Computed values

PBE+D3(BJ) run on AlGa3P2As2 (Cm, No. 8) finished: volume of the conventional unit cell (16 atoms) = 348.4 Å³
DFT (PBE) run on HfNb5C5 (Cm, No. 8) finished: volume of the conventional unit cell (Z = 2) = 273.9 Å³, volume per atom = 12.45 Å³
r2SCAN+D3(BJ) run on ScICl (P1, No. 1) finished: volume of the conventional unit cell = 351.2 Å³, number of atoms in the cell = 12
DFT (r2SCAN) run on Gd2MgHfO6 (P21/m, No. 11) finished: volume of the conventional unit cell = 248.2 Å³, number of formula units Z = 2
DFT (r2SCAN) run on rock-salt yttrium antimonide finished: volume of the conventional unit cell = 239.4 Å³, number of atoms in the cell = 8
r2SCAN+U run on NiScRhO5 (Cc, No. 9) finished: volume of the conventional unit cell (32 atoms) = 351.0 Å³, volume per atom = 10.97 Å³
DFT (PBE) run on B2 MgAu (Pm-3m, No. 221) finished: volume of the conventional unit cell (2 atoms) = 36.12 Å³
hybrid DFT (HSE06) run on Cs2YbBrCl3 (Immm, No. 71) finished: volume of the conventional unit cell (Z = 2) = 526.6 Å³
B1WC run on Ca2Cd3Se4Te (Cm, No. 8) finished: volume of the conventional unit cell = 492.5 Å³, number of formula units Z = 2
r2SCAN+rVV10 run on Cs2Cu2ZrS4 (C222, No. 21) finished: volume of the conventional unit cell = 457.2 Å³, number of formula units Z = 2
PET-MAD-S 1.6 (machine-learned potential) run on LaSc2Ga2 (Fmmm, No. 69) finished: volume of the conventional unit cell = 484.2 Å³, number of atoms in the cell = 20
DFT (r2SCAN) run on Be5Te3Se2 (C2, No. 5) finished: volume of the conventional unit cell = 407.0 Å³, number of formula units Z = 2, volume per atom = 20.35 Å³
DFT (r2SCAN) run on Y3CBi (Pm-3m, No. 221) finished: volume of the conventional unit cell (Z = 1) = 118.8 Å³, volume per atom = 23.76 Å³
revTPSS run on Ti5TaSiC3 (P3m1, No. 156) finished: volume of the conventional unit cell (Z = 1) = 132.7 Å³, volume per atom = 13.27 Å³
DFT (r2SCAN) run on Ti3Re2Ag (P4/mmm, No. 123) finished: volume of the conventional unit cell (Z = 1) = 94.98 Å³
SevenNet-0 (machine-learned potential) run on K3HF2 (Immm, No. 71) finished: volume of the conventional unit cell (Z = 2) = 250.1 Å³